First-principles data

We ran hybrid DFT (HSE06) on Zn2Ge (Fm-3m) (remark: without LO-TO splitting) and found that its highest-frequency Γ mode without LO–TO splitting is 157 cm-1.
When AlAsGaSb (Pmc2$_{1}$) is calculated with PBEsol+D3(BJ) (remark: without LO-TO splitting), the highest-frequency Γ mode without LO–TO splitting is 363 cm-1.